DFT results

AgFePdPt in P4mm by r2SCAN -> g(E_F) 0.46 per eV per atom
Ti6AlBi in Amm2 by r2SCAN -> g(E_F) 0.72 per eV per atom
Sc4As3Te in Cmmm by r2SCAN -> g(E_F) 0.27 per eV per atom
Al3Ca3NiSn2 in P-62m by r2SCAN -> g(E_F) 0.32 per eV per atom
MgPPd5 in P4/mmm by r2SCAN -> g(E_F) 0.26 per eV per atom
MgSnY in I4/mmm by r2SCAN -> g(E_F) 0.33 per eV per atom
Ta3Ti4 in P21/m by r2SCAN -> g(E_F) 1.17 per eV per atom
SrPd4Si4 in I4/m by r2SCAN -> g(E_F) 0.14 per eV per atom